AM05 predicts that orthorhombic InLu2N3 (Immm) has a hole effective mass (harmonic mean over directions) of 0.572 m_0.